Computed values

r2SCAN run on Lu6Cu23 (Fm-3m) finished: Lu 5d partial density of states at the Fermi level per eV per Lu atom = 1.07, Lu 4f partial density of states at the Fermi level per eV per Lu atom = 0.002, Cu 3d partial density of states at the Fermi level per eV per Cu atom = 0.11
r2SCAN run on Ba2 N2 Si1 (Cmce, No. 64) finished: Ba 5d partial density of states at the Fermi level per eV per Ba atom = 0.062, Si 3p partial density of states at the Fermi level per eV per Si atom = 0.092, N 2p partial density of states at the Fermi level per eV per N atom = 0.065
r2SCAN run on LaPd2GeP (I4mm) finished: La 5d partial density of states at the Fermi level per eV per La atom = 0.48, La 4f partial density of states at the Fermi level per eV per La atom = 0.088, Pd 4d partial density of states at the Fermi level per eV per Pd atom = 0.27, Ge 4s partial density of states at the Fermi level per eV per Ge atom = 0.038, Ge 4p partial density of states at the Fermi level per eV per Ge atom = 0.43, P 3p partial density of states at the Fermi level per eV per P atom = 0.18
r2SCAN run on PdInSn (F-43m) finished: Pd 4d partial density of states at the Fermi level per eV per Pd atom = 0.15, In 5s partial density of states at the Fermi level per eV per In atom = 0.075, In 5p partial density of states at the Fermi level per eV per In atom = 0.25, Sn 5s partial density of states at the Fermi level per eV per Sn atom = 0.059, Sn 5p partial density of states at the Fermi level per eV per Sn atom = 0.39
r2SCAN run on Ag5 Sr2 Zn2 (P4/mmm, No. 123) finished: Sr 4d partial density of states at the Fermi level per eV per Sr atom = 0.60, Ag 4d partial density of states at the Fermi level per eV per Ag atom = 0.031, Zn 3d partial density of states at the Fermi level per eV per Zn atom = 0.006
r2SCAN run on ordered ScIn0.8Al0.2 (P4/mmm, No. 123) finished: Sc 3d partial density of states at the Fermi level per eV per Sc atom = 0.80, In 5s partial density of states at the Fermi level per eV per In atom = 0.018, In 5p partial density of states at the Fermi level per eV per In atom = 0.19, Al 3p partial density of states at the Fermi level per eV per Al atom = 0.16
r2SCAN run on Ag7 Ga2 In2 (C2/m, No. 12) finished: Ag 4d partial density of states at the Fermi level per eV per Ag atom = 0.046, In 5s partial density of states at the Fermi level per eV per In atom = 0.082, In 5p partial density of states at the Fermi level per eV per In atom = 0.47, Ga 4s partial density of states at the Fermi level per eV per Ga atom = 0.088, Ga 4p partial density of states at the Fermi level per eV per Ga atom = 0.36
r2SCAN run on TaNi6Zn5 (Cmmm) finished: Ta 5d partial density of states at the Fermi level per eV per Ta atom = 0.80, Ni 3d partial density of states at the Fermi level per eV per Ni atom = 0.41, Zn 3d partial density of states at the Fermi level per eV per Zn atom = 0.008
r2SCAN run on TiMnGe (P-62m) finished: Ti 3d partial density of states at the Fermi level per eV per Ti atom = 0.50, Mn 3d partial density of states at the Fermi level per eV per Mn atom = 0.33, Ge 4s partial density of states at the Fermi level per eV per Ge atom = 0.007, Ge 4p partial density of states at the Fermi level per eV per Ge atom = 0.18
r2SCAN run on N6 Sr3 Th2 U1 (C2/m, No. 12) finished: Sr 4d partial density of states at the Fermi level per eV per Sr atom = 0.44, Th 6d partial density of states at the Fermi level per eV per Th atom = 0.40, Th 5f partial density of states at the Fermi level per eV per Th atom = 0.059, U 6d partial density of states at the Fermi level per eV per U atom = 0.12, U 5f partial density of states at the Fermi level per eV per U atom = 0.74, N 2p partial density of states at the Fermi level per eV per N atom = 0.023
r2SCAN run on Ir6 Mn1 Ni2 (P-1, No. 2) finished: Mn 3d partial density of states at the Fermi level per eV per Mn atom = 0.45, Ni 3d partial density of states at the Fermi level per eV per Ni atom = 0.89, Ir 5d partial density of states at the Fermi level per eV per Ir atom = 0.85
r²SCAN+rVV10 run on Bi2 Ni1 Y5 (Pnma, No. 62) finished: Y 4d partial density of states at the Fermi level per eV per Y atom = 0.69, Ni 3d partial density of states at the Fermi level per eV per Ni atom = 0.25, Bi 6s partial density of states at the Fermi level per eV per Bi atom = 0.010, Bi 6p partial density of states at the Fermi level per eV per Bi atom = 0.086
r2SCAN run on In2 Pd2 Sr1 (C2/m, No. 12) finished: Sr 4d partial density of states at the Fermi level per eV per Sr atom = 0.38, Pd 4d partial density of states at the Fermi level per eV per Pd atom = 0.22, In 5s partial density of states at the Fermi level per eV per In atom = 0.086, In 5p partial density of states at the Fermi level per eV per In atom = 0.55
r2SCAN run on monoclinic Pt3Si finished: Pt 5d partial density of states at the Fermi level per eV per Pt atom = 0.15, Si 3p partial density of states at the Fermi level per eV per Si atom = 0.098
r2SCAN run on As4 Hf3 Ni1 Pd3 (Pm, No. 6) finished: Hf 5d partial density of states at the Fermi level per eV per Hf atom = 0.18, Ni 3d partial density of states at the Fermi level per eV per Ni atom = 0.15, Pd 4d partial density of states at the Fermi level per eV per Pd atom = 0.052, As 4s partial density of states at the Fermi level per eV per As atom = 0.004, As 4p partial density of states at the Fermi level per eV per As atom = 0.053
r2SCAN run on As1 Rh2 Si1 Sr1 (I4mm, No. 107) finished: Sr 4d partial density of states at the Fermi level per eV per Sr atom = 0.37, Rh 4d partial density of states at the Fermi level per eV per Rh atom = 0.70, Si 3p partial density of states at the Fermi level per eV per Si atom = 0.18, As 4s partial density of states at the Fermi level per eV per As atom = 0.014, As 4p partial density of states at the Fermi level per eV per As atom = 0.49